Simulation summary

TiMoS$_2$Se$_2$ (space group P3m1, No. 156) by GFN1-xTB (tight binding) (remark: doubtful: it relaxed to a cell whose proportions differ from the given one's by over 8%) -> cell volume V 111.3 Å³, number of formula units Z 1
TiCr$_2$In (space group I4/mmm, No. 139) by r2SCAN -> cell volume V (96 atoms) 1554 Å³